First-principles data

crystal & space group & theory & E_form [eV/atom] \\
\hline
CFe5Si & Cmc2_1 & r²SCAN & -0.07 \\